Q: What does r²SCAN+U+rVV10 give for In2 O7 V2 (Fd3̄m, cubic)?
A: The crystallographic density D_x is 6.22 g/cm3 and the energy above the convex hull of competing phases is 64 meV per atom.

Q: What does HISS give for the (110) surface of Co3Al (Fm-3m) (7.9 Å film) (remark: doubtful: the cells may be in different spin or electronic states, so their differences needn't come from the stated change)?
A: The D(E) averaged from about 0.2 eV below to about 0.2 eV above E_F is 0.160 states/eV per atom, the spin polarization near the Fermi level is 45.08 % and the largest atomic spin magnetic moment is 2.135 μB.